Calculations on CoRuAg (space group I4mm) with PBEsol+SOC yield an electronic density of states near the Fermi level (within about 0.2 eV) of 1.291 states/eV per atom, a largest local magnetic moment (spin contribution) of 0.847 μ_B and a largest absolute orbital contribution to an atom's magnetic moment of 0.024 μ_B.